crystal	space group	case	method	remark	result
niobium diselenide (0001) [P6₃/mmc]/SiC₂N₄(111) [Pn-3m] interface	-	-	r2SCAN+rVV10 with HSE06 band edges	this method failed a lab check: a barrier's change between two metals on one substrate	φBn 3.44 eV; φBp 2.12 eV
RbLiBiF6	P-31c	-	r2SCAN	-	principal EFG component Vzz at the Rb site -3.34 ×10²¹ V/m²; rubidium electric field gradient (EFG) asymmetry parameter 0.00; Rb NQCC (absolute value) 10.8 MHz; frequency of the uppermost Rb NQR line 5.39 MHz; principal EFG component Vzz at the Li site -0.044 ×10²¹ V/m²; lithium electric field gradient (EFG) asymmetry parameter 0.00
Dy₄Te₃S₄	C2/m	Te vacancy, Wyckoff position 4i (0.37, 0, 0.63), at the chemical potential limit that most favours the defect	r2SCAN+rVV10 with HSE06 band edges	further charges may be stable	formation energy ΔEf with the Fermi level at the center of the bandgap 0.26 eV
Rb₃MgHg₂F₉	P-3m1	-	r2SCAN shifted to the HSE06 gap	-	zero-frequency electronic refractive index 1.56; electronic part of the relative permittivity (εel) 2.43; refractive index at 589 nm 1.58; optical anisotropy Δn in the long-wavelength limit 0.001; birefringence value (Δn) at λ = 589 nm 0.000; Abbe no. 43